When Rb4Ce3US8 (space group R-3m) is calculated with r2SCAN+rVV10 shifted to the HSE06 gap, the long-wavelength refractive index is 2.29, the high-frequency relative permittivity is 5.25, the refractive index n (λ = 589 nm) is 2.09, the birefringence Δn at long wavelengths is 0.265, the double refraction for 589 nm light is 0.071 and the energy at which direct absorption first reaches 1 per micrometre is 1.04 eV.
When HfZnGa2 (space group P4/mmm) is calculated with HSE06, the computed E_gap is 0.0 eV.
When C16H12N6O6 (space group P21/c) is calculated with r2SCAN+rVV10, the convex hull distance ΔE_hull is 270 meV/atom, the cohesive energy per atom is 5.18 eV atom⁻¹ and the ρ is 1.68 g/cm3.
When Cs3Np2Br9 (space group R-3c) is calculated with r2SCAN+U, the magnitude of the Np spin magnetic moment with spin-orbit coupling is 3.60 μB.
We ran PET-MAD-S 1.6 (machine-learned potential) on Sc4BiTe4 (space group C2/m) and found that its cell volume per atom is 29 Å³ per atom.
When electrons in AgMgRhF6 (space group P-31c) is calculated with r2SCAN with spin–orbit coupling (remark: The electrons are so heavy that they may hop rather than move in bands, which the calculation assumes), the 300 K Seebeck coefficient when doped to 1e+18 carriers per cubic centimeter is -786 μV K⁻¹, the 300 K Seebeck coefficient when doped to 1e+19 carriers per cubic centimeter is -588 μV K⁻¹, the 300 K Seebeck coefficient when doped to 1e+20 carriers per cubic centimeter is -389 μV K⁻¹ and the 300 K Seebeck coefficient when doped to 1e+21 carriers per cubic centimeter is -192 μV K⁻¹.
We ran MS2 on ScNbNi6 (space group P63/mmc) and found that its net magnetization is 0.0 μB per atom.
We ran rev-vdW-DF2 on SnGeIn2O5 (space group P3m1) and found that its median energy of optical excitations is 3.242 eV.
When Cs2RbLi2Te2 (space group P4/nmm) is calculated with r2SCAN+rVV10, the cell volume per atom is 41 Å³ per atom.
When TiAu3Al2 (space group P63/mmc) is calculated with r2SCAN, the cell volume per atom is 17 Å³ per atom.
We ran r2SCAN+rVV10 on TaVPt2Se8 (space group P-1) and found that its net magnetization is 0.2 μB per atom.
We ran r2SCAN on Ag4(SO4)Te (space group P213) and found that its electron Fröhlich coupling constant is 1.06, its electron polaron binding energy E_p is 26 meV, its electron polaron mass is 0.41 mₑ and its average ħω_LO is 24 meV.
We ran r2SCAN shifted to the HSE06 gap on FeSi-type ruthenium monosilicide (space group P213) and found that its long-wavelength refractive index is 5.21, its high-frequency relative permittivity is 27.1, its refractive index n (λ = 589 nm) is 4.90, its energy at which direct absorption first reaches 1 per micrometre is 0.83 eV, its computed absorption onset energy minus bandgap is 0.09 eV and its energy at which direct absorption first reaches 10 per micrometre is 0.83 eV.
We ran r2SCAN on CaPbGa4O8 (space group Imm2) and found that its gallium 4p occupation number per atom is 0.8, its DOS-weighted average of E − E_VBM over occupied Ga 4p states is -3.09 eV, its oxygen 2p occupation number per atom is 5.0 and its DOS-weighted average of E − E_VBM over occupied O 2p states is -1.87 eV.
When IrIn3 (100) (space group Pnma) (outermost layer In, subsurface Ir) is calculated with r2SCAN, the shift of the outer In atoms toward the vacuum, relative to the slab midplane is -0.26 Å.
We ran r2SCAN+rVV10 shifted to the HSE06 gap on V2Se9 (space group C2/c) and found that its refractive index for 589 nm light polarised parallel to the b-axis is 3.16, its refractive index at 589 nm nearly parallel to a* is 3.34 and its n(589 nm) at 7° from c is 4.40.
When NaRaSc(BO3)2 (space group R-3) is calculated with HSE06, the computed direct gap E_g^dir is 5.35 eV, the computed E_g (with SOC) is 5.35 eV and the computed direct band gap with SOC is 5.35 eV.
When amorphous Fe62Si20Zr10B8 is calculated with r2SCAN (remark: a learned potential made the glass), the mass density is 6.707 g/cm3 and the formation energy per atom (E_form) is -0.124 eV atom⁻¹.
We ran G₀W₀@HSE06 on Cu(AsF6)F (space group Imma) and found that its spin-conserving E_g^dir (G0W0/HSE06) is 8.22 eV, its CBM exchange splitting (G0W0, HSE06 starting point) is 0.00 eV, its G0W0 quasiparticle band gap with an HSE06 starting point is 8.21 eV and its energy separation between spin-up and spin-down valence band maxima from one-shot GW on HSE06 is 0.00 eV.
We ran r2SCAN+rVV10 on amorphous Si13Se68S19 (remark: a learned potential made the glass) and found that its mass density is 3.468 g/cm3, its Young's modulus of elasticity is 11.231 GPa, its mean coordination number ⟨r⟩ is 2.267, its average bond length d_avg is 2.277 Å and its formation energy per atom (E_form) is -0.132 eV atom⁻¹.
When the (010) surface of W2MoVO8 (space group Cmmm) (3.4 Å film) is calculated with r2SCAN, the mean nearest-neighbour (NN) spacing is 1.941 Å, the extent of the slab's atomic coordinates along the surface normal is 2.549 Å and the minimum atomic pair distance r_min is 1.910 Å.
When Zr3TiN4 (space group R-3m) is calculated with r2SCAN with the coupling to phonons, the γ (r2SCAN, with SOC correction if any) is 11.96 mJ/(mol K²).
When Sc4BiP2 (space group Cmcm) is calculated with r2SCAN, the reflectance at 450 nm is 41 %, the reflectance at 550 nm is 42 %, the reflectance at 633 nm is 40 % and the reflectance at 650 nm is 39 %.
We ran r2SCAN+rVV10 on Sr(PF6)2 (space group P-4m2) and found that its computed E_gap is 8.6 eV.